Computed values

Hf (R-3m)
functional: r2SCAN
plasma energy ħω_p: 4.30 eV
square root of the mean-square Fermi velocity: 4.26 ×10⁵ m/s
bulk resistivity × electron mean free path: 12.0 ×10⁻¹⁶ Ω m²
min. plasma freq.: 3.87 eV
highest plasma frequency ω<sub>p</sub> in any direction: 4.50 eV
ρλ along the most favorable axis: 11.3 ×10⁻¹⁶ Ω m²

Sr<sub>2</sub>Ag<sub>3</sub>AlGe<sub>4</sub> (strontium silver aluminum germanide) (P-4m2)
functional: r2SCAN
λ<sub>dip</sub> (reflectance): 550 nm
reflectance at the dip minimum: 42 %

F-43m BN(110) on I-42d CuGaS2(110)
functional: r2SCAN+rVV10
ideal work of separation: 0.98 J m-2
minimum interfacial distance: 1.98 Å
potential step due to the interface dipole: 0.32 eV

Y<sub>2</sub>SeF<sub>4</sub> (R-3m)
functional: r2SCAN
m<sub>h</sub> (∥ ab): 0.74 m_0

CdZnTe<sub>2</sub> (cadmium zinc telluride) (P3m1), tellurium-on-cadmium antisite defect, defect formation energy minimized over growth conditions
functional: r2SCAN+rVV10 with HSE06 band edges
remark: further charges may be stable
defect formation energy at mid-gap: 1.55 eV

Sr<sub>2</sub>TeSe<sub>2</sub> (I4/mmm), 4 GPa
functional: HSE06
volume: 28.2 Å³/atom

MnRh<sub>3</sub>H<sub>4</sub> (manganese rhodium hydride) (Pm-3m)
functional: r2SCAN
ħω_p (intraband, unscreened): 4.54 eV
lowest plasmon energy: 17.61 eV
fraction of incident sunlight absorbed by an opaque specimen: 42 %
VLT (10 nm film): 18 %
average imaginary part of the interband relative permittivity (800–2500 nm): 29

LaY<sub>3</sub>Sc<sub>4</sub>O<sub>12</sub> (lanthanum yttrium scandium oxide) (Pm)
functional: HSE06
lattice contribution to the thermal conductivity at room temperature, maximum over all directions (Boltzmann transport, HSE06): 2.94 W/(m K)

La<sub>2</sub>CdO<sub>2</sub> (lanthanum cadmium oxide) (I4/mmm)
functional: PET-OMat-S (machine-learned potential)
elastic constant C<sub>44</sub>: 21.39 GPa
isotropic Poisson ratio (VRH): 0.258
longitudinal acoustic velocity (polycrystalline average): 3.721 km s⁻¹
polycrystalline shear wave velocity: 2.125 km s⁻¹
Θ<sub>D</sub> (elastic): 247.0 K

YbZn2(PO4)2 (P-1)
functional: r2SCAN
absolute value of the spin moment μ<sub>S</sub> at the Yb site (SOC included): 0.11 Bohr magnetons
net spin magnetic moment including spin–orbit interaction: 0.11 μB per formula unit

LiMgIrH6 (F-43m)
functional: r2SCAN
net magnetization: 0.00 μB/atom

La6AsTe5 (C2/m)
functional: r2SCAN+rVV10
N(E<sub>F</sub>): 0.55 per eV per atom

P (C2/m)
functional: r2SCAN+rVV10
net magnetization: 0.00 μB/atom

SiO<sub>2</sub>(10-10) (P3<sub>2</sub>21) on HfSe<sub>3</sub>(001) (P2<sub>1</sub>/m)
functional: r2SCAN+rVV10
minimum interfacial distance: 1.95 Å

Rb<sub>2</sub>CaSe<sub>2</sub>O<sub>8</sub> (R-3m)
functional: TASK
calculated E<sub>gap</sub>: 5.91 eV

GaGeO<sub>3</sub> (P-31m), hole transport
functional: HSE06 + SOC
highest power factor normalised by the relaxation time at room temperature with a Seebeck coefficient of magnitude no less than 100 microvolts per K: 18 ×10¹⁰ W/(m K² s)

1L ZrSe<sub>3</sub> in contact with TaN(100)
functional: r2SCAN+rVV10
remark: the sheet didn't stay whole
vertical separation d<sub>z</sub> at the interface: 2.56 Å
contact work function: 3.08 eV
vacuum level with the sheet relative to that without it: 2.27 eV

YSbO<sub>2</sub>S (P2<sub>1</sub>/m)
functional: r2SCAN
K/μ: 2.25
longitudinal elastic wave velocity (v<sub>l</sub>): 4.96 km s⁻¹
transverse speed of sound: 2.62 km s⁻¹
Debye-averaged speed of sound: 2.93 km s⁻¹
Debye temperature (Θ<sub>D</sub>): 333 K
minimum lattice thermal conductivity κ<sub>min</sub>: 0.83 W/(m K)

Mg6In2N (Fm-3m)
functional: r2SCAN
remark: without LO-TO splitting
highest phonon wavenumber at q = 0 (without LO–TO splitting): 442 cm⁻¹

Li<sub>2</sub>AuAs (lithium gold arsenide) (P6<sub>3</sub>/mmc)
functional: r2SCAN+SOC
DOS within ~0.2 eV of E<sub>F</sub>: 0.065 states/eV per atom

BaPb<sub>2</sub>BrF<sub>5</sub> (P4/nmm)
functional: r2SCAN
position of the strongest infrared absorption band: 141 cm⁻¹
integrated intensity of the strongest infrared absorption band: 819 km/mol
combined IR intensity of all vibrational modes: 2747 km/mol
highest polar LO phonon frequency: 382 cm⁻¹

Ag<sub>6</sub>Si<sub>2</sub>O<sub>7</sub> (P2/c)
functional: r2SCAN
44 component of the elastic stiffness tensor in Voigt notation: 11.9 GPa
55 component of the elastic stiffness tensor in Voigt notation: 28.5 GPa
66 component of the elastic stiffness tensor in Voigt notation: 11.2 GPa
15 component of the elastic stiffness tensor in Voigt notation: -2.1 GPa
25 component of the elastic stiffness tensor in Voigt notation: -3.9 GPa
35 component of the elastic stiffness tensor in Voigt notation: -9.2 GPa

Ni<sub>2</sub>Si(001) (Pnma) on CuPN<sub>2</sub>(110) (I-42d)
functional: r2SCAN+rVV10
minimum interfacial distance: 1.77 Å
potential step due to the interface dipole: -0.57 eV

Ni<sub>3</sub>PdGe<sub>4</sub> (nickel palladium germanide) (Pm)
functional: r2SCAN
Ge 4p orbital occupancy per atom: 2.8
band center ε_4p − E<sub>F</sub> of occupied Ge states: -4.09 eV

bixbyite In<sub>2</sub>O<sub>3</sub>, defect pair of titanium replacing indium and a missing indium atom
functional: HSE06
remark: the host may rearrange around Ti_In–v_In(+1)
binding energy E<sub>b</sub> for Ti<sub>In</sub><sup>•</sup> + v<sub>In</sub><sup>×</sup> ⇌ (Ti<sub>In</sub>-v<sub>In</sub>)<sup>•</sup> (positive if bound): 0.57 eV

TlCdO(PO<sub>4</sub>) (C2/c)
functional: r2SCAN
electron effective mass m<sub>n</sub>* (density of states): 0.35 m_0
effective DOS N<sub>c</sub> (T = 300 K): 5.2e+18 cm^-3
spacing of the two lowest CBs: 3.35 eV
hole effective mass: 1.8 m_0
density of states effective mass of holes: 1.9 m_0
N<sub>v</sub> at room temperature: 6.4e+19 cm^-3

SrIr2GaSi (P4/nmm)
functional: r2SCAN
Si 3p orbital occupancy per atom: 2.9
band center ε_3p − E<sub>F</sub> of occupied Si states: -4.28 eV

intermetallic La<sub>2</sub>Rh (Pnnm)
functional: PBEsol
incompressibility: 43 GPa

InTa<sub>2</sub>S<sub>6</sub> (indium tantalum sulfide) (P-3m1)
functional: r2SCAN
In 5s orbital occupancy per atom: 1.1
band center ε_5s − E<sub>F</sub> of occupied In states: -6.17 eV
In 5p orbital occupancy per atom: 1.5
Ta 5d orbital occupancy per atom: 3.5
S 3p orbital occupancy per atom: 4.5
band center ε_3p − E<sub>F</sub> of occupied S states: -3.51 eV

Ag2GaAl3 (P-3m1)
functional: r2SCAN
E<sub>f</sub>: 0.01 eV atom⁻¹

KAgP<sub>2</sub>O<sub>6</sub> (P2<sub>1</sub>/c)
functional: r2SCAN
rms vibrational amplitude of potassium along a single axis at T = 298 K: 0.150 Å
rms vibrational amplitude of silver along a single axis at T = 298 K: 0.145 Å
rms vibrational amplitude of phosphorus along a single axis at T = 298 K: 0.113 Å
rms vibrational amplitude of oxygen along a single axis at T = 298 K: 0.141 Å

SbSeH (P-1)
functional: r2SCAN+rVV10
lowest optical-branch frequency at the BZ center (negative for an imaginary mode): -51.59 cm⁻¹